First-principles data

Q: What does HSE06 give for half-Heusler VRuSb [F-43m]?
A: The electronic contribution to the dielectric constant is 21.9, the RI is 4.68, the birefringence Δn is 0.000, the sub-gap reflectivity R is 0.420 and the clamped-ion polarisability is 11.3 Å³ per formula unit.

Task: estimate the r²SCAN result for Ca<sub>4</sub>N<sub>2</sub>ClI [P-6m2, hexagonal] (ε_[11-20] = -3%, uniaxial).
Answer: lowest zone-center optical phonon frequency (negative if imaginary) 63.68 1/cm